We ran r2SCAN on monoclinic La₃NiPt [P2₁/m] and found that its volume is 27 Å³ per atom. When N on S's site in CsLiHgS2 [Cmme] (in the growth that favours it most) is calculated with r²SCAN+rVV10 with HSE06 band edges, the formation energy with Fermi level at valence band top (charge +2) is 2.19 eV, the formation energy with Fermi level at valence band top (charge +1) is 2.43 eV, the formation energy with Fermi level at valence band top (charge 0) is 4.01 eV and the formation energy with Fermi level at valence band top (charge -1) is 6.06 eV. We ran PBEsol on tetragonal Ca₂MgNAs [P4/mmm] (fixed Ca₂MgNSb cell) (remark: without LO-TO splitting) and found that its highest zone-center phonon frequency is 445 cm⁻¹. We ran r2SCAN on the point defect V_Ba× in 12R-Ba₄ZrRu₃O₁₂ (Ba-rich growth conditions, 6c site at fractional coordinates (0, 0, 0.13)) and found that its unrelaxed formation energy is 7.14 eV and its change of net moment is 2 μB. We ran r²SCAN+U on monoclinic ZnNiAlO₄ [C2/c] and found that its field gradient Vzz (Zn) is -0.44 ×10²¹ V/m², its field gradient's asymmetry (Zn) is 0.21, its quadrupole coupling size (Zn) is 1.28 MHz, its highest NQR line (Zn) is 0.382 MHz, its field gradient Vzz (Ni) is -6.06 ×10²¹ V/m² and its field gradient's asymmetry (Ni) is 0.09. We ran r2SCAN on the (111) surface of tetragonal SrMg₄In₈ [I4/mmm] and found that its surface energy is 0.5 J/m². We ran r2SCAN on orthorhombic Zr₅Co₂Au₂ [Cmce] and found that its nearest neighbours (Co–Co) is 2.56 Å, its nearest neighbours (Zr–Co) is 2.62 Å and its nearest neighbours (Zr–Au) is 2.83 Å. When tetragonal La₂MgGa₄Al₃ [P-4m2] is calculated with r2SCAN, the plasma frequency is 3.89 eV, the rms Fermi velocity is 5.81 ×10⁵ m/s, the resistivity times mean free path is 21.7 ×10⁻¹⁶ Ω m², the lowest plasma frequency is 3.11 eV, the highest plasma frequency is 4.23 eV and the resistivity times mean free path along best axis is 19.6 ×10⁻¹⁶ Ω m².